First-principles data

At the DFT-r2SCAN level, YHf<sub>2</sub>N<sub>3</sub> in P-3m1 shows an absorption of a small sphere in water (400 to 700 nm) of 59 μm²/μm³ and an absorption of a small sphere in water (700 to 1350 nm) of 1.3 μm²/μm³.

At the DFT-r2SCAN level, TaWC in P3m1 shows an absorption of a small sphere in water (400 to 700 nm) of 13 μm²/μm³ and an absorption of a small sphere in water (700 to 1350 nm) of 4.6 μm²/μm³.

At the DFT-r2SCAN level, Y<sub>3</sub>Zn<sub>2</sub>Al<sub>4</sub> in C2/m shows an absorption of a small sphere in water (400 to 700 nm) of 15 μm²/μm³ and an absorption of a small sphere in water (700 to 1350 nm) of 6.8 μm²/μm³.

At the DFT-r2SCAN level, HfAg<sub>2</sub>Zn<sub>9</sub> in R-3m shows an absorption of a small sphere in water (400 to 700 nm) of 9.9 μm²/μm³ and an absorption of a small sphere in water (700 to 1350 nm) of 4.2 μm²/μm³.

At the DFT-r2SCAN level, BaIn<sub>5</sub> in Cmmm shows an absorption of a small sphere in water (400 to 700 nm) of 11 μm²/μm³ and an absorption of a small sphere in water (700 to 1350 nm) of 2.4 μm²/μm³.

At the DFT-r2SCAN level, HfBi in Cmcm shows an absorption of a small sphere in water (400 to 700 nm) of 11 μm²/μm³ and an absorption of a small sphere in water (700 to 1350 nm) of 4.0 μm²/μm³.

At the DFT-r2SCAN level, WCrB in Pnma shows an absorption of a small sphere in water (400 to 700 nm) of 12 μm²/μm³ and an absorption of a small sphere in water (700 to 1350 nm) of 4.7 μm²/μm³.

According to DFT-r2SCAN, Pd<sub>4</sub>Pt<sub>3</sub> in C2/m has an absorption of a small sphere in water (400 to 700 nm) of 13 μm²/μm³ and an absorption of a small sphere in water (700 to 1350 nm) of 2.3 μm²/μm³.